{"compound": "tetragonal Cs₂F₆Fe", "space_group": "I4/mmm, tetragonal", "method": "r2SCAN", "net magnetic moment [μB/formula unit]": 4.00}
{"compound": "cubic BaCoH₆Na", "space_group": "F4̄3m, cubic", "method": "r2SCAN", "total magnetic moment per formula unit [μB]": 0.00}
{"compound": "orthorhombic CoPd₂", "space_group": "Pnma, orthorhombic", "method": "PBEsol", "total magnetic moment per formula unit [μB]": 2.63}
{"compound": "trigonal CoMo₂Ru₇", "space_group": "P3m1, trigonal", "method": "HSE06", "remark": "another spin order may be lower", "total magnetic moment per formula unit [μB]": 1.96}
{"compound": "orthorhombic BaLuO₆V₂", "space_group": "Cmmm, orthorhombic", "method": "r2SCAN", "net moment per formula unit [μB]": 0.00}
{"compound": "orthorhombic Ge₂N₂O", "space_group": "Amm2, orthorhombic", "method": "r2SCAN", "total moment μ_tot [μB per formula unit]": 0.00}
{"compound": "rhombohedral Bi₂Mn₅O₁₂", "space_group": "R3̄, rhombohedral", "method": "r2SCAN", "remark": "the magnetic order is undecided", "total magnetic moment per formula unit [μB]": 7.00}
{"compound": "orthorhombic O₆Pb₂SbV", "space_group": "Pmm2, orthorhombic", "method": "revPBE", "remark": "another spin order may be lower", "total spin moment [μB/formula unit]": 1.24}
{"compound": "Ca2HfVO6", "space_group": "P4/mmm", "method": "PBEsol", "remark": "doubtful; another spin order may be lower", "magnetic moment [μB per formula unit]": 0.72}
{"compound": "rhombohedral AlTiZr₂", "space_group": "R3̄m, rhombohedral", "method": "r2SCAN", "magnetic moment per formula unit [μB]": 0.00}
{"compound": "tetragonal AsIn₄P₃", "space_group": "I4̄2m, tetragonal", "method": "r²SCAN+rVV10", "total spin moment [μB/formula unit]": 0.00}
{"compound": "orthorhombic CaI₃Tl", "space_group": "Cmcm, orthorhombic", "method": "r²SCAN+rVV10", "total magnetic moment [μB/formula unit]": 0.00}
{"compound": "tetragonal AgBaCdGaPo₄", "space_group": "I4̄, tetragonal", "method": "HSE06+D3", "total moment μ_tot [μB per formula unit]": 0.00}
{"compound": "orthorhombic K₂O₂Pt", "space_group": "Immm, orthorhombic", "method": "HSE06", "magnetic moment [μB/formula unit]": 0.00}
{"compound": "orthorhombic Bi₄ScSi", "space_group": "Cmcm, orthorhombic", "method": "r²SCAN+rVV10", "total moment μ_tot [μB per formula unit]": 0.00}
{"compound": "RbAs3O4Cl2", "space_group": "P1", "method": "r²SCANh", "magnetic moment [μB per formula unit]": 0.00}
{"compound": "rhombohedral F₃K", "space_group": "R3̄m, rhombohedral", "method": "r2SCAN", "total moment μ_tot [μB per formula unit]": 0.00}
{"compound": "WV3O8", "space_group": "Cmmm", "method": "r2SCAN", "remark": "other calculations of this phase find no net moment", "magnetic moment [μB per formula unit]": 5.00}
{"compound": "rhombohedral FeLaO₃", "method": "r²SCAN+U", "total spin moment [μB/formula unit]": 0.00}
{"compound": "trigonal AuPt₂Sb₂Sc₃Sn", "space_group": "P3m1, trigonal", "method": "r2SCAN", "total magnetic moment [μB/formula unit]": 0.00}
{"compound": "tetragonal GdI₂O₄Tc", "space_group": "I4̄m2, tetragonal", "method": "r²SCAN+rVV10", "total spin moment [μB/formula unit]": 0.00}
{"compound": "rhombohedral Br₃NaSr", "space_group": "R3̄, rhombohedral", "method": "r²SCAN+rVV10", "total magnetic moment [μB per formula unit]": 0.00}
{"compound": "tetragonal Co₂Pt", "space_group": "I4/mmm, tetragonal", "method": "HISS", "net moment per formula unit [μB]": 4.30}
{"compound": "hexagonal AsC₂Mn₄Si", "space_group": "P6̄m2, hexagonal", "method": "HSEsol", "remark": "not the ground state", "total moment μ_tot [μB per formula unit]": 11.83}
{"compound": "tetragonal CuLiO₄Sr₂", "space_group": "I4/mmm, tetragonal", "method": "r2SCAN", "total spin moment per formula unit [μB]": 0.00}
{"compound": "CsRbLaPd5As2", "space_group": "Cmcm", "method": "r2SCAN", "magnetic moment per formula unit [μB]": 0.00}
{"compound": "trigonal K₂O₃Se", "space_group": "P3̄m1, trigonal", "method": "r2SCAN", "net moment per formula unit [μB]": 0.00}
{"compound": "cubic Nd₆Pd₁₃Zn₄", "space_group": "Im3̄m, cubic", "method": "r2SCAN", "remark": "4f moments left out", "magnetic moment [μB/formula unit]": 0.00}
{"compound": "FeAlF5", "space_group": "Immm", "method": "PBE", "remark": "other calculations of this phase find no net moment", "net moment [μB/formula unit]": 4.00}
{"compound": "tetragonal F₇Rb₃V₂", "space_group": "I4/mmm, tetragonal", "method": "r²SCAN+U", "total magnetic moment per formula unit [μB]": 0.00}
{"compound": "tetragonal BaLaLuO₃RuSi", "space_group": "P4/nmm, tetragonal", "method": "r2SCAN", "net magnetic moment [μB/formula unit]": 0.00}
{"compound": "cubic Pt₄RuTa", "space_group": "F4̄3m, cubic", "method": "AM05", "remark": "another spin order may be lower", "magnetic moment [μB/formula unit]": 1.11}